RhAs2 in P21/c, interstitial H, in the growth that favours it most | r2SCAN with HSE06 band edges (remark: further charges may be stable) | formation energy with Fermi level in mid gap 1.67 eV
langasite-type SnGa5La3O14, point defect Cr(Sn), growth conditions giving the lowest defect formation energy | r2SCAN with HSE06 band edges (remark: By its imaginary polar vibration the perfect crystal would distort at 0 K, and these numbers are for the undistorted form) | formation energy with Fermi level in mid gap 0.30 eV
FeNbSb half-Heusler, point defect Sn(Sb), growth conditions giving the lowest defect formation energy | r2SCAN with HSE06 band edges | formation energy with Fermi level in mid gap 0.32 eV
Zn4CdSe4S in No. 44, point defect F(Se), Wyckoff position 4d (0, 0.3, 0.27), growth conditions most favorable for the defect | r2SCAN with HSE06 band edges | formation energy with Fermi level in mid gap 1.00 eV
B-Ta2O5 in No. 15, point defect Ru(Ta), growth conditions giving the lowest defect formation energy | r2SCAN with HSE06 band edges (remark: further charges may be stable) | formation energy with Fermi level in mid gap 1.10 eV
C8H4F3N in No. 14, point defect V(C), 4e (0.28, 0.59, 0.04), μ_i from equilibrium with the host's decomposition phases | r2SCAN+rVV10 with HSE06 band edges (remark: further charges may be stable) | formation energy with Fermi level in mid gap 0.72 eV
CdCu2GeSeS3 in No. 8, point defect H(i), growth conditions giving the lowest defect formation energy | r2SCAN with HSE06 band edges | formation energy with Fermi level in mid gap 1.57 eV
wurtzite BeO in P63mc, interstitial Li, in the growth that favours it most | r2SCAN with HSE06 band edges (remark: further charges may be stable) | formation energy with Fermi level in mid gap 2.16 eV
CaSr3O4 in No. 65, point defect Cl(O), lattice site 4h, frac. coords 0.26 0 0.5, in the growth limit where the defect forms most readily | r2SCAN with HSE06 band edges | formation energy with Fermi level in mid gap -0.14 eV
CdHg2MgTe4 in No. 121, point defect Al(Mg), growth conditions giving the lowest defect formation energy | r2SCAN+rVV10 with HSE06 band edges | formation energy with Fermi level in mid gap -0.11 eV
In3AsSe6 in No. 2, point defect F(Se), 2i site at (0.26, 0.95, 0.09), under the growth conditions most favorable for the defect | r2SCAN+rVV10 with HSE06 band edges | formation energy with Fermi level in mid gap 0.69 eV
AgCu2PS4 in I-42m, Ag on Cu's site, in the growth that favours it most | r2SCAN with HSE06 band edges | formation energy with Fermi level in mid gap 0.17 eV